Formula; Symmetry; Functional; Result
orthorhombic Pt3GeS4; Pmm2; N12; unit cell volume (Z = 1) 150.3 Å³
rhombohedral Hg5STe4; R3m; SevenNet-l3i5 (machine-learned potential); "unit cell volume (hexagonal axes) 1048 Å³; number of formula units Z 3"
Ba3SrNb2O9; P-3m1; r2SCAN+rVV10; "unit cell volume 231.6 Å³; number of formula units Z 1"
orthorhombic BiNbO4; Pnna; r2SCAN; "unit cell volume 336.0 Å³; number of formula units Z 4"
rhombohedral SrNiZn2; R3m; PET-OMat-S (machine-learned potential); unit cell volume (hexagonal axes, Z = 3) 257.7 Å³
Zr2MoO6; C2/m; MACE-MPA-0+D3(BJ) (machine-learned potential); "unit cell volume 210.9 Å³; number of atoms in the cell 18"
orthorhombic NaTaMoO6; Ima2; r2SCAN+U; "unit cell volume 561.6 Å³; number of atoms in the cell 36"
GaSb; -; PBE; "unit cell volume 240.2 Å³; number of atoms in the cell 8"
maslovite (BiPtTe); -; r2SCAN+rVV10; unit cell volume (12 atoms) 299.4 Å³
monoclinic La3Au3As4; C2/m; r2SCAN; "unit cell volume 518.0 Å³; number of formula units Z 2"
orthorhombic ScGa4N5; Pmn21; r2SCAN; "unit cell volume 461.6 Å³; number of formula units Z 4"
Pd8Zn2Al; C2/m; r2SCAN; unit cell volume (22 atoms) 318.8 Å³
hexagonal MnHf2N4; P63/mmc; r2SCAN; unit cell volume (Z = 2) 160.2 Å³
hexagonal Na3Ca3AsSb2; P-62m; PBEsol; "unit cell volume (Z = 1) 241.7 Å³; volume per atom 26.86 Å³"
orthorhombic W4RuIr3; Fmm2; r2SCAN; "unit cell volume 477.3 Å³; number of atoms in the cell 32"
rhombohedral GeTe; -; PET-MAD-S 1.6 (machine-learned potential); "unit cell volume (hexagonal axes) 167.1 Å³; number of atoms in the cell 6"
trigonal Hg2SSe; P3m1; PET-OMat-S (machine-learned potential); "unit cell volume 115.6 Å³; number of atoms in the cell 4"
rhombohedral MgSi2; R-3m; PBEsol; unit cell volume (hexagonal axes, Z = 3) 170.7 Å³
LaYCo2C2; P-4m2; r2SCAN; "unit cell volume 98.34 Å³; number of formula units Z 1"
C14 NbMn2; -; vdW-DF3-opt2; "unit cell volume (12 atoms) 155.0 Å³; volume per atom 12.92 Å³"
cubic BaTaO3; Pm-3m; PBEsol; "unit cell volume (Z = 1) 67.44 Å³; volume per atom 13.49 Å³"
Ta3Se; Pm-3n; r2SCAN+SOC; "unit cell volume 137.2 Å³; number of atoms in the cell 8"
monoclinic CaBeS4; P21/c; PBE; "unit cell volume 224.8 Å³; number of formula units Z 2; volume per atom 18.73 Å³"
Rb3GeSe3; C2/m; r2SCAN+rVV10; unit cell volume (Z = 4) 951.2 Å³
rhombohedral Zr5Cd4SnB8; R3m; PBEsol; "unit cell volume (hexagonal axes) 752.2 Å³; number of formula units Z 3"
hexagonal GaTe; P63/mmc; r2SCAN+rVV10; "unit cell volume 244.6 Å³; number of formula units Z 4"
chalcopyrite CdSiAs2; I-42d; HSE06; "unit cell volume 383.5 Å³; number of atoms in the cell 16"
Hf2TiCN2; I4mm; PBEsol; "unit cell volume 132.5 Å³; number of atoms in the cell 12"
cubic Hf2Ir6C; Fm-3m; PBEsol; "unit cell volume 511.9 Å³; number of atoms in the cell 36"
monoclinic Li2Ge3ON4; Cm; r2SCAN; "unit cell volume 217.2 Å³; number of atoms in the cell 20"
monoclinic RbLi2AcBi2; C2/m; SevenNet-l3i5 (machine-learned potential); unit cell volume (Z = 2) 428.2 Å³
trigonal Ta3Mo3Al2C4; P3m1; PET-OMat-S (machine-learned potential); "unit cell volume 155.2 Å³; number of formula units Z 1"